[r2SCAN meta-GGA] Mg2TiO4 [Pbam], neutral Mg-on-Ti antisite, 28-atom cell: mean outward shift of the defect site's first shell of neighbours = 0.087 Å, largest shift of a host atom = 0.117 Å
[r2SCAN meta-GGA] NbCr₄Ga [F4̄3m], neutral antisite chromium on the gallium sublattice (Cr_Ga), 24-atom supercell: mean outward shift of the defect site's first shell of neighbours = 0.010 Å, largest shift of a host atom = 0.016 Å
[r2SCAN meta-GGA] Ga₅N₄As [R3m], neutral missing gallium atom (v_Ga) (site 5 of 5), 30-atom supercell: mean outward shift of the defect site's first shell of neighbours = 0.258 Å, largest shift of a host atom = 0.286 Å
[DFT (PBEsol)] Sc₂RhIn₈ [P4/mmm], neutral missing indium atom (v_In) (site 3 of 3), 33-atom supercell: mean outward shift of the defect site's first shell of neighbours = -0.072 Å, largest shift of a host atom = 0.611 Å
[r2SCAN meta-GGA] IrGeP [Pmn2₁], neutral antisite germanium on the iridium sublattice (Ge_Ir), 24-atom supercell: mean outward shift of the defect site's first shell of neighbours = 0.085 Å, largest shift of a host atom = 0.187 Å
[r2SCAN meta-GGA] V₂RhPt [Cmmm], neutral antisite vanadium on the rhodium sublattice, 32-atom supercell: mean outward shift of the defect site's first shell of neighbours = 0.025 Å, largest shift of a host atom = 0.059 Å
[r2SCAN meta-GGA] Ru₂CoAl₃ [P4/nmm], neutral antisite ruthenium on the aluminum sublattice (Ru_Al) (8-fold site), 24-atom supercell: mean outward shift of the defect site's first shell of neighbours = 0.013 Å, largest shift of a host atom = 0.043 Å
[r2SCAN meta-GGA] rhodium triphosphide [Im3̄], neutral antisite phosphorus on the rhodium sublattice (P_Rh), 32-atom supercell: mean outward shift of the defect site's first shell of neighbours = 0.086 Å, largest shift of a host atom = 0.112 Å
[DFT (PBEsol)] In₂GaP₃ [Pmm2], neutral missing gallium atom (v_Ga), 24-atom supercell: mean outward shift of the defect site's first shell of neighbours = -0.187 Å, largest shift of a host atom = 0.374 Å
[r2SCAN meta-GGA] In₂GaBP₄ [Pm], neutral antisite gallium on the indium sublattice (Ga_In) (site 1 of 2), 32-atom supercell: mean outward shift of the defect site's first shell of neighbours = -0.126 Å, largest shift of a host atom = 0.148 Å